Calculated properties

According to r2SCAN+SOC, In3Ga2N5 (R3m) (remark: doubtful: it includes the strain energy of another functional's geometry) has an E_form of -0.2 eV per atom.

At the DFT (r2SCAN) level, the (20-1) surface of Sc2Fe2RuAl (C2/m) shows a vacuum work function of 3.5 eV.

According to HSE06 + spin-orbit coupling, MgAs₂ (I4₁22) has a thermoelectric power of the undoped crystal parallel to the a axis at 900 K of -569 uV/K and a Seebeck coefficient S_c of the undoped material at 900 K of -364 uV/K.

At the DFT (r2SCAN) level, Rb₂NiSe₃ (Pnma) shows a density ρ of 4.31 g/cm³, an energy relative to competing phases of 4 meV atom⁻¹ and a cohesive energy per atom of 3.18 eV per atom.